Within MACE-MPA-0+D3(BJ) (machine-learned potential), In6Ga2Te3Se5 [Pm] is found to have a volume of the conventional unit cell of 487.8 Å³ and a number of formula units Z of 1.
Within DFT-PBEsol, Pt₅CoAl₄ [P4/mmm] is found to have a volume of the conventional unit cell of 139.8 Å³ and a number of atoms in the cell of 10.
GeSi₅ [P3m1] was studied in PET-MAD-S 1.6 (machine-learned potential), where its volume of the conventional unit cell (Z = 2) equals 246.7 Å³.
Ta₂VRh₉ [P4/mmm] was studied in DFT-r2SCAN, where its volume of the conventional unit cell equals 169.2 Å³ and its number of formula units Z equals 1.